First-principles data

At the r2SCAN meta-GGA level, AgAl2GaZn (#11) shows a states at the Fermi level per eV per atom of its element (Ag 4d) of 0.042, a states at the Fermi level per eV per atom of its element (Zn 3d) of 0.007, a states at the Fermi level per eV per atom of its element (Ga 4s) of 0.095, a states at the Fermi level per eV per atom of its element (Ga 4p) of 0.26 and a states at the Fermi level per eV per atom of its element (Al 3p) of 0.27. At the r2SCAN meta-GGA level, Rb5Tl9 (#189) shows a states at the Fermi level per eV per atom of its element (Tl 6s) of 0.071 and a states at the Fermi level per eV per atom of its element (Tl 6p) of 0.52. At the r2SCAN+rVV10 level, CrNb2S6 (C2/m) shows a states at the Fermi level per eV per atom of its element (Cr 3d) of 0.19, a states at the Fermi level per eV per atom of its element (Nb 4d) of 0.79 and a states at the Fermi level per eV per atom of its element (S 3p) of 0.12. According to r2SCAN meta-GGA, La3Ge2Cl (Immm) has a states at the Fermi level per eV per atom of its element (La 5d) of 0.16, a states at the Fermi level per eV per atom of its element (La 4f) of 0.038, a states at the Fermi level per eV per atom of its element (Ge 4s) of 0.001, a states at the Fermi level per eV per atom of its element (Ge 4p) of 0.23 and a states at the Fermi level per eV per atom of its element (Cl 3p) of 0.010. According to r2SCAN meta-GGA, HfZr5 (#191) has a states at the Fermi level per eV per atom of its element (Hf 5d) of 0.61 and a states at the Fermi level per eV per atom of its element (Zr 4d) of 0.66. At the r2SCAN meta-GGA level, Sr5Rh2Bi (I4/mcm) shows a states at the Fermi level per eV per atom of its element (Sr 4d) of 0.37, a states at the Fermi level per eV per atom of its element (Rh 4d) of 0.28, a states at the Fermi level per eV per atom of its element (Bi 6s) of 0.039 and a states at the Fermi level per eV per atom of its element (Bi 6p) of 0.23. According to r2SCAN+rVV10, Ag3Br8In (#12) has a states at the Fermi level per eV per atom of its element (Ag 4d) of 0.69, a states at the Fermi level per eV per atom of its element (In 5s) of 0.001, a states at the Fermi level per eV per atom of its element (In 5p) of 0.012 and a states at the Fermi level per eV per atom of its element (Br 4p) of 0.60. According to r2SCAN meta-GGA, Ir2VW (#65) has a states at the Fermi level per eV per atom of its element (V 3d) of 1.14, a states at the Fermi level per eV per atom of its element (W 5d) of 0.63 and a states at the Fermi level per eV per atom of its element (Ir 5d) of 0.44. According to r2SCAN meta-GGA, Al3LaNi2 (#63) has a states at the Fermi level per eV per atom of its element (La 5d) of 0.71, a states at the Fermi level per eV per atom of its element (La 4f) of 0.074, a states at the Fermi level per eV per atom of its element (Ni 3d) of 0.44 and a states at the Fermi level per eV per atom of its element (Al 3p) of 0.22. According to r2SCAN+rVV10, Br3Ce3Ga (#221) has a states at the Fermi level per eV per atom of its element (Ce 5d) of 0.44, a states at the Fermi level per eV per atom of its element (Ce 4f) of 0.66, a states at the Fermi level per eV per atom of its element (Ga 4s) of 0.005, a states at the Fermi level per eV per atom of its element (Ga 4p) of 0.32 and a states at the Fermi level per eV per atom of its element (Br 4p) of 0.008. According to r2SCAN meta-GGA, As8CoRu3 (#10) has a states at the Fermi level per eV per atom of its element (Co 3d) of 0.43, a states at the Fermi level per eV per atom of its element (Ru 4d) of 0.074, a states at the Fermi level per eV per atom of its element (As 4s) of 0.006 and a states at the Fermi level per eV per atom of its element (As 4p) of 0.050. According to r2SCAN+rVV10, PtIn2Bi2Se2 (C2/m) has a states at the Fermi level per eV per atom of its element (Pt 5d) of 0.17, a states at the Fermi level per eV per atom of its element (In 5s) of 0.067, a states at the Fermi level per eV per atom of its element (In 5p) of 0.11, a states at the Fermi level per eV per atom of its element (Bi 6s) of 0.032, a states at the Fermi level per eV per atom of its element (Bi 6p) of 0.70 and a states at the Fermi level per eV per atom of its element (Se 4p) of 0.13. According to r2SCAN meta-GGA, InY5 (#65) has a states at the Fermi level per eV per atom of its element (Y 4d) of 1.06, a states at the Fermi level per eV per atom of its element (In 5s) of 0.012 and a states at the Fermi level per eV per atom of its element (In 5p) of 0.24. At the r2SCAN meta-GGA level, NiRh4Zn (#12) shows a states at the Fermi level per eV per atom of its element (Ni 3d) of 1.00, a states at the Fermi level per eV per atom of its element (Rh 4d) of 1.58 and a states at the Fermi level per eV per atom of its element (Zn 3d) of 0.029. According to r2SCAN meta-GGA, As3La2Ni4Pt (#115) has a states at the Fermi level per eV per atom of its element (La 5d) of 0.52, a states at the Fermi level per eV per atom of its element (La 4f) of 0.10, a states at the Fermi level per eV per atom of its element (Ni 3d) of 0.87, a states at the Fermi level per eV per atom of its element (Pt 5d) of 0.61, a states at the Fermi level per eV per atom of its element (As 4s) of 0.025 and a states at the Fermi level per eV per atom of its element (As 4p) of 0.42. According to r2SCAN meta-GGA, Ca3Ga3Pd (#12) has a states at the Fermi level per eV per atom of its element (Ca 3d) of 0.37, a states at the Fermi level per eV per atom of its element (Pd 4d) of 0.20, a states at the Fermi level per eV per atom of its element (Ga 4s) of 0.026 and a states at the Fermi level per eV per atom of its element (Ga 4p) of 0.70.